| Compound | Symmetry | Theory | Result |
|---|---|---|---|
| Li₃Mg₂SbTe₂ | R3m | DFT (r2SCAN) | unit-cell volume (hexagonal axes, 24 atoms) 615.8 Å³ |
| Hg₃ZnSe₂Te₂ | R3m | DFT (PBEsol) | volume of the unit cell (hexagonal axes) 719.7 Å³; number of atoms in the cell 24 |
| Pb₄GeSe₄Te | R3m | DFT (PBEsol) | unit-cell volume (hexagonal axes) 837.2 Å³; number of atoms in the cell 30 |
| Li₃TaO₄ | I-43m | SevenNet-0 (machine-learned potential) | unit cell volume 617.8 Å³; number of formula units Z 8; volume per atom 9.653 Å³ |
| Ge3Si | P-6m2 | PET-OMat-S (machine-learned potential) | conventional cell volume (8 atoms) 183.2 Å³ |
| HfCrP | P-62m | DFT (r2SCAN) | conventional cell volume (Z = 3) 132.8 Å³ |
| Mg₃V₂O₈ | R-3m | PET-OMat-S (machine-learned potential) | cell volume V (hexagonal axes) 455.2 Å³; number of formula units Z 3 |
| Ba₂Au₂Sn | Immm | DFT (PBEsol) | unit cell volume (10 atoms) 290.8 Å³; volume per atom 29.08 Å³ |
| Li₂TaNbO₆ | R3 | DFT (PBEsol) | unit cell volume (hexagonal axes) 315.3 Å³; number of formula units Z 3 |
| ZnTe | P6₄22 | PET-OMAD-S (machine-learned potential) | cell volume V (Z = 3) 151.1 Å³ |
| LaPd3H4 | Pm-3m | DFT (r2SCAN) | cell volume V 89.44 Å³; number of atoms in the cell 8 |
| wurtzite BeO | P6₃mc | PET-OMat-S+D3(BJ) (machine-learned potential) | cell volume V 27.58 Å³; number of atoms in the cell 4 |
| YTa2N4 | Cmcm | DFT (r2SCAN) | unit cell volume 327.0 Å³; number of atoms in the cell 28 |
| Zr₃S₃SeTe₂ | P31m | r²SCAN+D3(BJ)-ATM | conventional cell volume 237.8 Å³; number of atoms in the cell 9 |
| CaGa2Se2Te2 | Cccm | HISS | unit cell volume 803.1 Å³; number of formula units Z 4 |
| MnCuS₂ | R-3m | DFT (PBEsol) | unit cell volume (hexagonal axes) 188.5 Å³; number of atoms in the cell 12 |
| Cu3SnSb | P21/m | DFT (PBEsol) | volume of the unit cell 166.5 Å³; number of atoms in the cell 10 |
| CO₂ | P3₁21 | DFT (PBE) | cell volume 66.62 Å³; number of formula units Z 3 |
| SrP | P-6m2 | DFT (r2SCAN) | unit cell volume (Z = 2) 115.3 Å³ |
| orthorhombic ZnSnN₂ | Pna2₁ | DFT (r2SCAN) | volume of the unit cell (16 atoms) 216.2 Å³ |
| MgZn₅O₆ | P31m | DFT (PBE) | unit cell volume (Z = 1) 147.7 Å³; volume per atom 12.31 Å³ |
| PdNiGe₂ | Pmn2₁ | PET-OMAD-S (machine-learned potential) | volume of the unit cell (Z = 2) 116.6 Å³; volume per atom 14.57 Å³ |
| Zr₅Ti₇O₂₄ | P2 | DFT (r2SCAN) | unit cell volume (36 atoms) 394.6 Å³; volume per atom 10.96 Å³ |
| BaHfS₃ | R-3 | revTPSS | volume of the unit cell (hexagonal axes, 30 atoms) 794.8 Å³ |
| Ti5Si3 | I4/mcm | DFT (r2SCAN) | cell volume (32 atoms) 491.8 Å³ |
| Hg₆S₅Se | P-4m2 | rev-vdW-DF2 | unit cell volume 323.9 Å³; number of formula units Z 1; volume per atom 27.00 Å³ |
| higher manganese silicide Mn₄Si₇ | - | DFT (r2SCAN) | unit cell volume 513.0 Å³; number of atoms in the cell 44; volume per atom 11.66 Å³ |
| fluorite-type AuGa₂ | - | r²SCAN+D3 | cell volume V (Z = 4) 223.0 Å³ |
| Nb₁₂InAl₃ | Pmmm | SevenNet-l3i5 (machine-learned potential) | cell volume V 288.3 Å³; number of formula units Z 1; volume per atom 18.02 Å³ |
| La₃Pd₂ | R-3 | DFT (r2SCAN) | unit-cell volume (hexagonal axes) 1268 Å³; number of atoms in the cell 45 |
| MgSnF6 | Fm-3m | hybrid DFT (HSE06) | unit cell volume 492.5 Å³; number of formula units Z 4; volume per atom 15.39 Å³ |
| ZrNb₃In₂C₂ | P3m1 | DFT (r2SCAN) | unit cell volume (Z = 1) 130.9 Å³ |